{"compound": "half-Heusler AlLiGe", "system": "point defect Li_Al", "method": "DFT-HSE06", "(0/−) level relative to the valence band maximum [eV]": 0.02, "(0/−) level's depth below the conduction band minimum [eV]": 0.40, "(−/2−) level relative to the valence band maximum [eV]": 0.08, "(−/2−) level's depth below the conduction band minimum [eV]": 0.34}
{"compound": "1L ZrS3 in contact with Mg (0001)", "method": "r²SCAN+rVV10", "remark": "the sheet didn't stay whole", "work of adhesion W_adh for rigid separation [J/m^2]": 1.71, "vertical distance between the monolayer and the surface [Å]": 2.23, "work function Φ of the contact [eV]": 3.82, "shift of the vacuum level caused by the 2D overlayer [eV]": 0.942}
{"compound": "AuMn3Ti4", "space_group": "P4/mmm, #123", "method": "DFT-r2SCAN", "average Ti Bader charge [e]": 1.17, "average Mn Bader charge [e]": -1.13, "average Au Bader charge [e]": -1.26}
{"compound": "PtCa5", "space_group": "C2/m, #12", "method": "DFT-r2SCAN", "net spin moment [μ_B/atom]": 0.01}
{"compound": "Al2AgSc", "space_group": "Pnma, #62", "method": "DFT-r2SCAN", "elastic tensor component C44 [GPa]": 74.9, "elastic tensor component C55 [GPa]": 58.0, "elastic tensor component C66 [GPa]": 71.4}
{"compound": "SnZrSr2O6", "space_group": "P21/c, #14", "method": "DFT-r2SCAN", "slope of ω(P) for the highest-energy phonon [cm-1/GPa]": 6.2, "mode Grüneisen parameter γ of the highest optical phonon": 1.30, "min. Grüneisen γ (modes ≥ 50 cm-1)": 0.4, "K0 [GPa]": 163}
{"compound": "K2RuBr4Cl2", "space_group": "C2/m", "method": "r²SCAN+rVV10", "ΔE to next VB (same spin) [eV]": 0.50}
{"compound": "CoSr2SbN", "space_group": "P4/mmm, #123", "method": "DFT-r2SCAN", "modulus of the Co atomic spin moment with SO coupling [Bohr magnetons]": 1.68}